First-principles data

Task: estimate the GGA-PBE result for ordered Au3Sn0.5Ge0.5 in Pmm2, #25.
Answer: unit cell volume (8 atoms) 152.7 Å³ and volume per atom 19.08 Å³

Task: estimate the PET-OMat-S+D3(BJ) (machine-learned potential) result for ScGaN2 in R-3m.
Answer: unit cell volume (hexagonal axes, 12 atoms) 124.7 Å³

Q: What does PET-MAD-S 1.6 (machine-learned potential) give for Hf6W3Pd2Au in Cmmm, #65?
A: The unit cell volume (24 atoms) is 440.2 Å³.

Q: What does PET-OMAD-S (machine-learned potential) give for Zn3CdHg4Te8 in Cm, #8?
A: The cell volume V is 1025 Å³, the number of formula units Z is 2 and the volume per atom is 32.03 Å³.

Q: What does GAM give for LaYCo2Ge2Si4 in Amm2, #38?
A: The unit cell volume (20 atoms) is 313.8 Å³.

Task: estimate the MACE-MPA-0 (machine-learned potential) result for LaScB6C6 in R3m, #160.
Answer: volume of the unit cell (hexagonal axes, 42 atoms) 403.4 Å³

Task: estimate the r²SCAN result for KCdPO4 in I-4.
Answer: cell volume 250.8 Å³ and number of formula units Z 2

Q: What does r²SCAN give for LiCa3ErO5 in I-4, #82?
A: The unit cell volume (Z = 8) is 1048 Å³.

Task: estimate the SevenNet-0 (machine-learned potential) result for Rb5CuO2Te in P4/mmm, #123.
Answer: volume of the unit cell 305.6 Å³ and number of atoms in the cell 9

Q: What does PET-OMAD-S (machine-learned potential) give for LiTiRhPb in F-43m?
A: The unit-cell volume is 252.4 Å³ and the number of formula units Z is 4.

Q: What does GGA-PBE give for Li in Im-3m, #229?
A: The volume of the unit cell is 40.52 Å³ and the number of atoms in the cell is 2.

Task: estimate the HSE12+SOC result for AgAuCu2In8 in I4/mmm, #139.
Answer: unit-cell volume (Z = 2) 537.4 Å³

Task: estimate the GGA-PBE result for Heusler MnCo2Sb.
Answer: conventional cell volume 217.9 Å³ and number of formula units Z 4

Task: estimate the HSE result for CsRbLi2Se2 in P4mm, #99.
Answer: unit cell volume 168.8 Å³ and number of atoms in the cell 6

Task: estimate the GGA-PBEsol result for YTiPt in P-62m, #189.
Answer: volume of the unit cell 179.7 Å³ and number of atoms in the cell 9

Q: What does r2SCAN+rVV10 give for Cs2NaLiSe2 in Ibam, #72?
A: The cell volume is 733.2 Å³ and the number of formula units Z is 4.

Task: estimate the AM05 result for InGa3AsSb3 in Amm2, #38.
Answer: cell volume V 465.0 Å³, number of atoms in the cell 16 and volume per atom 29.06 Å³

Q: What does PBE+D3 give for In2Ga2Sb3P in R3m?
A: The cell volume (hexagonal axes, 24 atoms) is 730.6 Å³.

Task: estimate the r²SCAN result for ScInF6 in R-3.
Answer: conventional cell volume (hexagonal axes) 367.8 Å³, number of atoms in the cell 24 and volume per atom 15.32 Å³

Task: estimate the r²SCAN result for Sr5PdCd2 in Fmmm, #69.
Answer: cell volume V 2342 Å³ and number of formula units Z 8

Q: What does SevenNet-l3i5 (machine-learned potential) give for K2Sr8Si3S5 in Fmm2, #42?
A: The volume of the conventional unit cell is 2144 Å³ and the number of formula units Z is 4.

Q: What does PET-MAD-S 1.6 (machine-learned potential) give for Sr2PdCd in P4/mmm, #123?
A: The conventional cell volume (Z = 1) is 115.1 Å³.

Q: What does GGA-PBEsol give for Ba2TiTaO6 in Fm-3m, #225?
A: The unit cell volume is 521.6 Å³ and the number of atoms in the cell is 40.

Q: What does r2SCAN+rVV10 give for β-cristobalite SiO2 in I-42d, #122?
A: The volume of the unit cell is 172.9 Å³, the number of atoms in the cell is 12 and the volume per atom is 14.40 Å³.

Q: What does r2SCAN+U give for CoAs2O4 in P42/m?
A: The unit cell volume is 397.0 Å³ and the number of formula units Z is 4.

Task: estimate the DFT-LDA result for B2 MgLa in Pm-3m.
Answer: volume of the conventional unit cell (Z = 1) 57.55 Å³

Q: What does MACE-MPA-0 (machine-learned potential) give for SrZrFe4 in F-43m, #216?
A: The unit cell volume (Z = 4) is 391.2 Å³ and the volume per atom is 16.30 Å³.

Task: estimate the GGA-PBE result for Cd2SeTe in P3m1, #156.
Answer: conventional cell volume 132.2 Å³ and number of formula units Z 1

Task: estimate the PET-OMAD-S+D3(BJ) (machine-learned potential) result for ScInN2 in I41/amd.
Answer: unit cell volume 185.7 Å³, number of atoms in the cell 16 and volume per atom 11.61 Å³

Q: What does HSE12s give for Ti3Mo5 in P4/mmm, #123?
A: The cell volume V is 123.8 Å³, the number of formula units Z is 1 and the volume per atom is 15.48 Å³.

Q: What does r2SCAN+SOC give for NbMo4Pt2Rh in P-4m2, #115?
A: The unit cell volume is 125.2 Å³ and the number of atoms in the cell is 8.

Task: estimate the r2SCAN+rVV10 result for AcIr2Al5 in Immm, #71.
Answer: unit cell volume 303.5 Å³ and number of atoms in the cell 16